When orthorhombic LiZnVO4 (lithium zinc vanadate) (space group #63) is calculated with r2SCAN+U, scaled to measurement, the r2SCAN+U-derived photon energy of Mn(II) emission is 1.85 eV.

We ran r2SCAN+U, scaled to measurement on monoclinic Ba2ZnCl6 (space group #4) (ion: Mn2+) and found that its r2SCAN+U-derived photon energy of Mn(II) emission is 1.87 eV.

We ran r2SCAN+U, scaled to measurement on Zn(OH)2 (space group P-3m1) and found that its r2SCAN+U-derived photon energy of Mn(II) emission is 1.64 eV.